CdS2O3·2H2O (space group P2_1/c) was studied in r2SCAN+rVV10 shifted to the HSE06 gap, where its long-wavelength refractive index equals 1.77, its ε_∞ equals 3.15, its refractive index at 589 nm equals 1.80, its Δn(λ → ∞) equals 0.088, its optical anisotropy Δn (589 nm) equals 0.098 and its constringence equals 37.

Within r2SCAN+rVV10 shifted to the HSE06 gap, NaSn2SbCl8 (space group P2/m) is found to have a long-wavelength refractive index of 2.13, an ε_∞ of 4.52, a refractive index at 589 nm of 2.27, a Δn(λ → ∞) of 0.048, an optical anisotropy Δn (589 nm) of 0.098 and a constringence of 9.1.

Within r2SCAN+rVV10 shifted to the HSE06 gap, AgTcH2Cl8 (space group P-1) is found to have a long-wavelength refractive index of 2.46, an ε_∞ of 6.08, a refractive index at 589 nm of 1.97, a Δn(λ → ∞) of 0.838, an optical anisotropy Δn (589 nm) of 0.613 and a photon energy at which the direct absorption coefficient reaches 1 μm⁻¹ of 1.05 eV.

Within r2SCAN shifted to the HSE06 gap, Cs3IrF7 (space group P4/mbm) is found to have a long-wavelength refractive index of 1.57, an ε_∞ of 2.46, a refractive index at 589 nm of 1.59, a Δn(λ → ∞) of 0.002, an optical anisotropy Δn (589 nm) of 0.002 and a photon energy at which the direct absorption coefficient reaches 1 μm⁻¹ of 5.29 eV.